DFT results

| formula | space group | theory | result | measured |
|---|---|---|---|---|
| TlSbS2 | R-3m | GGA-PBE | computed least direct gap 0.20 eV | TlSbS2 (P-1): smallest direct gap = 1.69 eV (300 K, reflectivity) |
| NiCuAl | P3m1 | r²SCAN | density of states within about 0.2 eV of the Fermi level 0.508 states/eV per atom; mean Fermi velocity 5.108 10⁵ m/s; shear modulus (Hill average) 59.69 GPa; Young's modulus (Hill average) 158.4 GPa; elastic constant C11 239.0 GPa; elastic constant C12 108.4 GPa | - |